[DFT (r2SCAN)] Rb2SrPb2Se4 in C2/m: unit cell volume = 630.0 Å³, number of atoms in the cell = 18
[DFT-PBEsol] Hf5Ti3Ta6 in Pm: unit cell volume = 262.0 Å³, number of formula units Z = 1
[r²SCAN+rVV10] Ni2Te in Cmcm: unit cell volume (Z = 4) = 207.1 Å³
[DFT (r2SCAN)] Sc2MgZn3 in P4/mmm: unit cell volume = 108.5 Å³, number of formula units Z = 1
[PET-MAD-S 1.6+D3(BJ) (machine-learned potential)] PbCd4Te2Se3 in Cm: unit cell volume = 636.9 Å³, number of atoms in the cell = 20, volume per atom = 31.85 Å³
[DFT-PBEsol] BaPO3 in P2_1/c: unit cell volume (Z = 4) = 349.9 Å³
[rVV10] HfPt2S3Se3 in P3m1: unit cell volume (Z = 1) = 195.2 Å³
[PET-OMat-S (machine-learned potential)] PdNi3GeSi3 in Pm: unit cell volume (Z = 1) = 106.0 Å³